DFT results

When Ti₂RhPt₆ (C2/m, No. 12) is calculated with r²SCAN, the 3d-projected local density of states at the Fermi level per eV per titanium atom is 0.75, the 4d-projected local density of states at the Fermi level per eV per rhodium atom is 0.86 and the 5d-projected local density of states at the Fermi level per eV per platinum atom is 0.52. We ran r²SCAN on Ti₂VRu₃ (P4/mmm, No. 123) and found that its 3d-projected local density of states at the Fermi level per eV per titanium atom is 0.20, its 3d-projected local density of states at the Fermi level per eV per vanadium atom is 0.97 and its 4d-projected local density of states at the Fermi level per eV per ruthenium atom is 0.21. When WCrPt₆ (P4/mmm, No. 123) is calculated with r²SCAN, the 5d-projected local density of states at the Fermi level per eV per tungsten atom is 0.96, the 3d-projected local density of states at the Fermi level per eV per chromium atom is 0.73 and the 5d-projected local density of states at the Fermi level per eV per platinum atom is 0.49. When Ti₁₃Si₃ (Pmm2, No. 25) is calculated with r²SCAN, the 3d-projected local density of states at the Fermi level per eV per titanium atom is 0.72 and the 3p-projected local density of states at the Fermi level per eV per silicon atom is 0.13.